Calculated properties

According to DFT (r2SCAN), SrScIO6 in P-31c has a total magnetic moment of 0.00 μB per formula unit.
At the r2SCAN+rVV10 level, RuAsP in P2/m shows a total magnetic moment of 0.00 μB per formula unit.
According to HSEsol, TiBrCl in P4/nmm (remark: another spin order may be lower) has a total magnetic moment of 2.00 μB per formula unit.
At the DFT (r2SCAN) level, KLa2AuO5 in P4/mbm shows a total magnetic moment of 0.00 μB per formula unit.
At the r2SCAN+rVV10 level, CuIn2AsTe2 in I-4m2 shows a total magnetic moment of 0.00 μB per formula unit.
At the r2SCAN+rVV10 level, Cs2LiAlAsP in Cmce shows a total magnetic moment of 0.00 μB per formula unit.
According to DFT (r2SCAN), Li2BC in R3m has a total magnetic moment of 0.00 μB per formula unit.
According to PBE+U, iron oxychloride in P2/c has a total magnetic moment of 0.00 μB per formula unit.
At the DFT (r2SCAN) level, NdNiCuSi2 in I-4m2 (remark: 4f moments left out) shows a total magnetic moment of 0.00 μB per formula unit.
At the HSE06+D3 level, Be2Al3As3I4 in C2221 shows a total magnetic moment of 0.00 μB per formula unit.
According to DFT (r2SCAN), GeSi3O in P3 has a total magnetic moment of 0.00 μB per formula unit.
At the DFT (r2SCAN) level, CaYMn2Si2 in P4mm shows a total magnetic moment of 0.00 μB per formula unit.
According to DFT (r2SCAN), SrPd3O4 in Pm-3n has a total magnetic moment of 0.00 μB per formula unit.
At the DFT-LDA level, MnPtRhPd6 in Cm (remark: not the ground state) shows a total magnetic moment of 4.06 μB per formula unit.
According to WC, Fe3Pt2PdNi6 in Pmm2 (remark: another spin order may be lower) has a total magnetic moment of 14.01 μB per formula unit.
At the r2SCAN+rVV10 level, PdPtPo2 in P-3m1 shows a total magnetic moment of 0.00 μB per formula unit.
At the DFT (r2SCAN) level, MgHgP2O7 in C2 shows a total magnetic moment of 0.00 μB per formula unit.
According to DFT (r2SCAN), MgZnNBr in Pna21 has a total magnetic moment of 0.00 μB per formula unit.
According to DFT (r2SCAN), Mg2AgGa3 in Pmm2 has a total magnetic moment of 0.00 μB per formula unit.
At the DFT (r2SCAN) level, Mo3Be2 in P4/mbm shows a total magnetic moment of 0.00 μB per formula unit.
At the DFT-LDA level, MgCo2O3 in Immm (remark: not the ground state) shows a total magnetic moment of 5.86 μB per formula unit.
At the DFT (r2SCAN) level, ScNb7O12 in R3 shows a total magnetic moment of 0.00 μB per formula unit.
At the DFT (r2SCAN) level, K2Cu2Cd(CN)6 in C2/m shows a total magnetic moment of 0.00 μB per formula unit.
At the PBE+U level, MnVAlO4 in Imma shows a total magnetic moment of 0.00 μB per formula unit.